Simulation summary

r2SCAN predicts that AsIO₅ (space group Cc, no. 9) has a ΔEf of -0.67 eV per atom.

PBEsol predicts that wurtzite indium arsenide (space group P6₃mc, no. 186) has a ΔEf of -0.21 eV per atom. When InAs (F-43m) is measured, the formation enthalpy is -58.6 kJ/mol (298 K).

r²SCANh gives Ga24HfSi5O48 (space group P2/m) a ΔEf of -2.29 eV per atom.

rVV10 gives Gd5Si3 (space group P63/mcm) a ΔEf of -0.61 eV per atom.